{"formula": "Fe2NiIr", "sg": "Cmmm", "xc": "r2SCAN", "formation enthalpy [eV per atom]": -0.10}
{"formula": "amorphous 69.9HfO2-20.8MgO-5.5Nb2O5-3.8Al2O3 (mol%)", "xc": "r2SCAN+rVV10", "remark": "a learned potential made the glass", "Cahill-Pohl lower limit to the thermal conductivity at 300 K [W/(m K)]": 0.97, "high-temperature minimum thermal conductivity (Cahill model) [W/(m K)]": 1.1, "longitudinal wave velocity [km s⁻¹]": 5.01, "shear sound velocity [km s⁻¹]": 2.59}